Computed values

Within r2SCAN+rVV10, LiCdPO4 (I-4) is found to have a volume of the conventional unit cell (Z = 2) of 176.4 Å³.
MoHfN₂ (P-6m2) was studied in PET-OMat-S (machine-learned potential), where its volume of the conventional unit cell (8 atoms) equals 89.03 Å³.
Within PET-OMAD-S (machine-learned potential), NbTiC₂ (P4/mmm) is found to have a volume of the conventional unit cell (Z = 1) of 41.96 Å³.
Ca₃PSb (Pmmn) was studied in PET-OMAD-S (machine-learned potential), where its volume of the conventional unit cell (10 atoms) equals 278.8 Å³ and its volume per atom equals 27.88 Å³.
Within LDA, Al₂CuAgS₄ (I-42m) is found to have a volume of the conventional unit cell (16 atoms) of 301.1 Å³.
Within LDA, CoFePCl (Pmm2) is found to have a volume of the conventional unit cell (Z = 1) of 59.05 Å³.
Within HISS, Al₆Pt₄RhCo (I4/mmm) is found to have a volume of the conventional unit cell of 325.4 Å³ and a number of atoms in the cell of 24.
GeSi₂ (I-4m2) was studied in r2SCAN, where its volume of the conventional unit cell (12 atoms) equals 250.6 Å³.
Within PBEsol, Al₂InPt (P-3m1) is found to have a volume of the conventional unit cell (4 atoms) of 80.01 Å³.
Within PBE, Sb4Sn3Ge5 (P2) is found to have a volume of the conventional unit cell of 300.7 Å³ and a number of formula units Z of 1.
Within PBE, NiPdGeSi (Pmc2₁) is found to have a volume of the conventional unit cell (Z = 2) of 116.2 Å³ and a volume per atom of 14.53 Å³.
Within EAM (force field), Ni₃Fe₂ (Immm) is found to have a volume of the conventional unit cell of 112.1 Å³ and a number of formula units Z of 2.
TaYO₄ (P-4m2) was studied in SevenNet-l3i5 (machine-learned potential), where its volume of the conventional unit cell equals 69.73 Å³ and its number of formula units Z equals 1.
Sr₂Cs₅Sb₃ (I4/mmm) was studied in PBEsol, where its volume of the conventional unit cell (Z = 2) equals 930.3 Å³.
Within r2SCAN+rVV10, Pb₂SSe (P4mm) is found to have a volume of the conventional unit cell of 110.8 Å³, a number of formula units Z of 1 and a volume per atom of 27.69 Å³.
Within r2SCAN+U, β'-Mo₉O₂₆ is found to have a volume of the conventional unit cell of 1002 Å³, a number of formula units Z of 2 and a volume per atom of 14.32 Å³.
Al₄GaAs₅ (Imm2) was studied in PET-OMat-S+D3(BJ) (machine-learned potential), where its volume of the conventional unit cell equals 456.2 Å³ and its number of formula units Z equals 2.
Within PET-OMat-S (machine-learned potential), PtRuTiSi₂ (I-4m2) is found to have a volume of the conventional unit cell (10 atoms) of 153.6 Å³.
PdPtHf₂Ge₂ (Cm) was studied in HSE06, where its volume of the conventional unit cell (12 atoms) equals 226.9 Å³ and its volume per atom equals 18.91 Å³.
SnBaGe₃O₉ (P-6c2) was studied in r2SCAN+rVV10, where its volume of the conventional unit cell (Z = 2) equals 423.9 Å³ and its volume per atom equals 15.14 Å³.
Within r2SCAN, TaYBa₂O₆ (Fm-3m) is found to have a volume of the conventional unit cell of 605.2 Å³ and a number of formula units Z of 4.
Within optB86b-vdW, Co₂ZnO₄ (Fd-3m) is found to have a volume of the conventional unit cell of 530.3 Å³ and a number of formula units Z of 8.
Within LDA, PbCdAs₂ (P-4m2) is found to have a volume of the conventional unit cell (4 atoms) of 113.5 Å³.
Within SCAN+rVV10, Nb₃TaS₅Te₃ (P3m1) is found to have a volume of the conventional unit cell of 265.7 Å³ and a number of atoms in the cell of 12.
B₃GaP₄ (P3m1) was studied in MACE-MPA-0 (machine-learned potential), where its volume of the conventional unit cell equals 107.5 Å³, its number of atoms in the cell equals 8 and its volume per atom equals 13.44 Å³.
Lu₂Ge₂O₇ (C2/m) was studied in PBEsol, where its volume of the conventional unit cell equals 298.5 Å³, its number of atoms in the cell equals 22 and its volume per atom equals 13.57 Å³.
Within HSE06, PdZnO₃ (R-3) is found to have a volume of the conventional unit cell (hexagonal axes, Z = 6) of 316.8 Å³ and a volume per atom of 10.56 Å³.
Within HSEsol, Zn₁₅Cd₈Mg₈SiTe₃₂ (P-4) is found to have a volume of the conventional unit cell of 1976 Å³, a number of formula units Z of 1 and a volume per atom of 30.88 Å³.
Within r2SCAN+rVV10, IrMoTa₂ (P4/mmm) is found to have a volume of the conventional unit cell (Z = 1) of 64.98 Å³ and a volume per atom of 16.24 Å³.
Within SevenNet-0 (machine-learned potential), AgPt₈ (I4/mmm) is found to have a volume of the conventional unit cell (18 atoms) of 288.0 Å³ and a volume per atom of 16.00 Å³.
AgSn2SbBr8 (P4mm) was studied in rev-vdW-DF2, where its volume of the conventional unit cell equals 488.0 Å³, its number of atoms in the cell equals 12 and its volume per atom equals 40.67 Å³.
Within MACE-MPA-0 (machine-learned potential), NbHfO₄ (P-4m2) is found to have a volume of the conventional unit cell of 66.34 Å³, a number of atoms in the cell of 6 and a volume per atom of 11.06 Å³.